Calculations on Mg$_{2}$HgI$_{4}$ (R$\bar{3}$m, rhombohedral) with vdW-DF2 yield a C$_{33}$ of 14.99 GPa, a C$_{44}$ of 3.13 GPa and a ν$_{H}$ of 0.286.
With r2SCAN+rVV10 shifted to the HSE06 gap, we obtain for C16H24N2NiO10S2 (P-1) an absorption threshold for vertical transitions at α = 1 μm⁻¹ of 3.91 eV, a calculated absorption threshold measured from the band-gap energy of 0.03 eV, an absorption threshold for vertical transitions at α = 10 μm⁻¹ of 4.18 eV, a direct absorption coefficient at 589 nm of 0.00 per μm and a limiting efficiency of a 0.5-micrometre-thick solar cell based on the direct absorption spectrum of 0.1 %.
With r2SCAN, we obtain for CaLa$_{5}$In$_{6}$ (Cmmm, orthorhombic) a bare Drude plasma energy of 3.08 eV, a smallest principal Drude plasma energy ħω_p of 2.90 eV, a position of the lowest plasmon resonance of 10.19 eV, a Q$_{LSP}$ (−ε′/ε″) at 633 nm of 0.19, a percentage of solar radiation absorbed by an opaque slab of 39 % and a visible light transmission (VLT) through a 10 nm film of 21 %.
Calculations on Tl$_{2}$BiAuBr$_{6}$ (P1, triclinic) with r2SCAN+rVV10 shifted to the HSE06 gap yield a principal refractive index at 589 nm (51° from b) of 2.31, a n (λ = 589 nm, E at 22° to c) of 2.36 and a refractive index at 589 nm nearly parallel to a* of 2.45.
With r2SCAN, we obtain for TiNi$_{4}$Cu (F$\bar{4}$3m, cubic) an interband ε$_{2}$ at 3 eV of 16 and an interband ε$_{2}$ at 5 eV of 7.3.
Calculations on LaRuGeN (P4/nmm) with HSE06 yield a calculated band gap E$_{g}$ of 0.0 eV.
With r2SCAN, we obtain for SrScGa$_{4}$ (P6/mmm, hexagonal) a plasma energy ħω_p of 3.47 eV, a square root of the mean-square Fermi velocity of 5.90 ×10⁵ m/s, a figure of merit ρ$_{0λ}$ of 25.7 ×10⁻¹⁶ Ω m², a lowest plasma frequency ω$_{p}$ of 1.46 eV, a max. plasma freq. of 4.13 eV and a resistivity–mean free path product along the best axis of 18.6 ×10⁻¹⁶ Ω m².
Calculations on RhPt$_{2}$Al$_{4}$ (R$\bar{3}$m, rhombohedral) with SevenNet-l3i5 (machine-learned potential) yield a C$_{44}$ of 34.60 GPa, a ν$_{H}$ of 0.389, a polycrystalline longitudinal elastic wave velocity v$_{l}$ of 4.833 km s⁻¹, a polycrystalline transverse sound velocity of 2.057 km s⁻¹ and a Debye temperature (elastic) of 277.6 K.
Calculations on K$_{2}$S$_{5}$ (P2$_{1}$2$_{1}$2$_{1}$, orthorhombic) with r2SCAN + spin-orbit coupling yield a hole-band spin splitting of 0.00 meV and a spin-splitting energy ΔE (CB) of 3 meV.
With rVV10, we obtain for a sheet of VPt2S4Te2 (C2/m) (2 layers) a cleavage energy E$_{cl}$ of 0.4 J m⁻².
With r2SCAN, we obtain for the (100) surface of MgGa2S4 (C2/c) (ending in S over half a plane of S, S, Ga, 2 Ga, half a plane of S and 2 S, from the bulk band edges) a surface ionization energy of 6.5 eV.
Calculations on BaAgPuSe3 (Cmcm) with r2SCAN+rVV10 shifted to the HSE06 gap yield a long-wavelength index of refraction of 2.57, an electronic part of the relative permittivity (ε$_{el}$) of 6.59, a refractive index at a wavelength of 589 nm of 2.95, a Δn(λ → ∞) of 0.118, a birefringence at 589 nm of 0.408 and an absorption threshold for vertical transitions at α = 1 μm⁻¹ of 1.89 eV.
Calculations on Y$_{4}$ScRu$_{5}$ (P4/mmm, tetragonal) with r2SCAN yield a K$_{0}$ of 123 GPa.
With r2SCAN, we obtain for MoPdAg2 (P21/m) a mass density of 10.66 g/cm^3, a decomposition energy ΔE$_{d}$ (compound minus competing phases) of 35 meV atom⁻¹, an E$_{coh}$ of 3.89 eV/atom and a total density of states (TDOS) at E$_{F}$ of 0.31 per eV per atom.
With HSE06 + spin-orbit coupling, we obtain for electrons in CaMg2Bi2 (P-3m1) a largest ratio of power factor to scattering time at room temperature of 17 ×10¹⁰ W/(m K² s), a largest ratio of power factor to scattering time at 600 K of 49 ×10¹⁰ W/(m K² s) and a largest ratio of power factor to scattering time at 900 K of 84 ×10¹⁰ W/(m K² s).
With r2SCAN+rVV10, we obtain for CdB (R-3m) a mean density of states in a window of roughly ±0.2 eV centred on E$_{F}$ of 0.262 states/eV per atom, an average band velocity magnitude at E$_{F}$ of 9.390 10⁵ m/s, a ħω_p (directional average) of 8.146 eV, a basal-plane Drude plasma energy ħω_p of 8.331 eV, an intraband plasma frequency ω$_{p}$ (E ∥ c) of 7.763 eV and an orientation-averaged ρλ product of 9.293 10⁻¹⁶ Ω m².